First-principles data

Task: estimate the PBE result for In3GaN4 (Pm).
Answer: cell volume (16 atoms) 238.9 Å³ and volume per atom 14.93 Å³

Q: What does PBEsol give for cobalt fluoride (CoF2) (P4_2/mnm, tetragonal)?
A: The cell volume (6 atoms) is 68.55 Å³ and the volume per atom is 11.42 Å³.

Q: What does r2SCAN give for NiSi (C2/m)?
A: The unit-cell volume (8 atoms) is 95.84 Å³ and the volume per atom is 11.98 Å³.

Task: estimate the PET-OMAD-S (machine-learned potential) result for GaIn2SbAs2 (P3m1, trigonal).
Answer: cell volume (Z = 1) 170.8 Å³

Q: What does SevenNet-l3i5 (machine-learned potential) give for CaBaBO3F (P-6, hexagonal)?
A: The unit cell volume (7 atoms) is 107.9 Å³.

Q: What does PBEsol give for antiperovskite Co3InN?
A: The unit cell volume (5 atoms) is 54.49 Å³.

Task: estimate the r2SCAN result for barium lead nitride (Ba3PbN) (Pm-3m, cubic).
Answer: cell volume (5 atoms) 171.7 Å³ and volume per atom 34.34 Å³

Task: estimate the r2SCAN result for RhSn2 intermetallic (I4/mcm, tetragonal).
Answer: volume of the unit cell 236.3 Å³, number of atoms in the cell 12 and volume per atom 19.70 Å³

Q: What does optB86b-vdW give for lead indium telluride (PbInTe) (R-3m, rhombohedral)?
A: The volume of the conventional unit cell (hexagonal axes, 18 atoms) is 685.6 Å³ and the volume per atom is 38.09 Å³.

Task: estimate the r2SCAN result for magnesium thorium nitride (MgThN2) (Pnma, orthorhombic).
Answer: conventional cell volume 222.2 Å³, number of formula units Z 4 and volume per atom 13.89 Å³

Task: estimate the r2SCAN result for BaSrBiInO6 (F-43m).
Answer: cell volume V 592.4 Å³ and number of formula units Z 4

Task: estimate the r2SCAN result for Fr2TlEuF6 (Fm-3m).
Answer: cell volume V 934.8 Å³ and number of formula units Z 4

Q: What does MACE-MPA-0 (machine-learned potential) give for ordered Y2HfAs2.5P0.5 (Cm, monoclinic)?
A: The volume of the unit cell is 539.0 Å³, the number of atoms in the cell is 24 and the volume per atom is 22.46 Å³.

Q: What does revPBE+D3 give for potassium oxide (K2O2) (Cmce, orthorhombic)?
A: The unit cell volume is 309.1 Å³, the number of atoms in the cell is 16 and the volume per atom is 19.32 Å³.

Q: What does r2SCAN give for ordered Mg0.2Zn0.8Te0.8S0.2 (I-4, tetragonal)?
A: The unit cell volume is 548.6 Å³ and the number of atoms in the cell is 20.

Q: What does r2SCAN give for lithium gold carbide (LiAuC2) (P-6m2, hexagonal)?
A: The unit cell volume is 64.56 Å³ and the number of formula units Z is 1.

Task: estimate the SevenNet-l3i5 (machine-learned potential) result for Mn4Fe2PbSn intermetallic (P-4m2, tetragonal) (remark: not the ground state; doubtful: it relaxed to a cell whose proportions differ from the given one's by over 8%).
Answer: unit-cell volume 119.6 Å³, number of formula units Z 1 and volume per atom 14.96 Å³

Task: estimate the r2SCAN result for BiOF (P4_122, tetragonal).
Answer: cell volume V (Z = 4) 241.3 Å³

Q: What does HISS give for Si2GeSn (Pmm2, orthorhombic)?
A: The unit cell volume is 189.1 Å³ and the number of formula units Z is 2.

Q: What does MACE-MPA-0 (machine-learned potential) give for LuLaSbTe (R3m, rhombohedral)?
A: The conventional cell volume (hexagonal axes) is 373.1 Å³ and the number of atoms in the cell is 12.

Q: What does r2SCAN give for Ra3TcO6 (C2/m)?
A: The cell volume V (20 atoms) is 358.2 Å³.

Task: estimate the r²SCAN+rVV10 result for cobalt aluminum silicide (CoAlSi) (P4/nmm, tetragonal).
Answer: cell volume V (6 atoms) 77.91 Å³

Task: estimate the LDA result for In4S3Se3 (P2/m).
Answer: volume of the unit cell 233.5 Å³, number of formula units Z 1 and volume per atom 23.35 Å³

Task: estimate the HSE06+D3(BJ) result for Sn4TaS6Se4 (P3m1, trigonal).
Answer: volume of the conventional unit cell (15 atoms) 330.9 Å³